* trigonal BaGa2Si2Sr [No. 164], (10-10) slab, half a layer of BaSr termination above GaSi: DFT (r2SCAN) Δz of surface Sr (positive away from the slab center) 0.00 angstrom, Δz of surface Ba (positive away from the slab center) 0.15 angstrom
* EuGe2-type calcium disilicide, (10-11) slab, Si termination above Ca: DFT (r2SCAN) Δz of surface Si (positive away from the slab center) -0.25 angstrom
* trigonal GST124, (0001) slab, Te termination above Sb: r2SCAN+rVV10 Δz of surface Te (positive away from the slab center) -0.01 angstrom
* CuI [P-3m1], (0001) surface, ending in I over Cu: r2SCAN+rVV10 Δz of surface I (positive away from the slab center) 0.01 angstrom
* triclinic O12S3V [No. 2], (001) slab, O termination above 2 O: r2SCAN+rVV10 (remark: The electron affinity lies outside the usual range, so it may be wrong) Δz of surface O (positive away from the slab center) -0.08 angstrom
* monoclinic MgMnO6Si2 [No. 15], (110) slab, O termination above Mn: r2SCAN+U Δz of surface O (positive away from the slab center) -0.01 angstrom
* monoclinic O5SiSnSr [No. 15], (10-2) slab, 2 O termination above SrSnSiO: DFT (r2SCAN) Δz of surface O (positive away from the slab center) 0.14 angstrom
* monoclinic C10H12MnN2O6 [No. 15], (010) slab, 2 H (out of O2H2) termination above 2 O (out of O2H2) and 2 H: r2SCAN+rVV10 Δz of surface H (positive away from the slab center) 0.01 angstrom
* tetragonal CaIrZn3 [No. 129], (100) slab, half a layer of Zn termination above CaIrZn: DFT (r2SCAN) Δz of surface Zn (positive away from the slab center) -0.25 angstrom
* Ba(NO3)Cl [Pnma], (001) surface, ending in O over N: DFT (r2SCAN) Δz of surface O (positive away from the slab center) 0.25 angstrom
* trigonal Bi2SbSe3 [No. 164], (0001) slab, Se termination above Bi, Se, Bi, Se and Sb: r2SCAN+rVV10 Δz of surface Se (positive away from the slab center) -0.01 angstrom
* Mg5Zn [P4/mmm], (103) surface, ending in Mg over Mg and MgZn: DFT (r2SCAN) Δz of surface Mg (positive away from the slab center) 0.04 angstrom
* tetragonal In2Mg4N [No. 141], (103) slab, Mg2In termination above Mg2InN: DFT (r2SCAN) Δz of surface In (positive away from the slab center) 0.27 angstrom, Δz of surface Mg (positive away from the slab center) -0.26 angstrom
* monoclinic Mo5Ta [No. 12], (100) slab, 2 Mo termination above TaMo: DFT (r2SCAN) Δz of surface Mo (positive away from the slab center) -0.11 angstrom
* orthorhombic AuBaSe2TeY [No. 63], (010) slab, Ba termination above 2 Se: r2SCAN+rVV10 Δz of surface Ba (positive away from the slab center) -0.42 angstrom
* tetragonal CuIn2PSe2 [No. 119], (001) slab, half a layer of Cu termination above Se: r2SCAN+rVV10 Δz of surface Cu (positive away from the slab center) -1.18 angstrom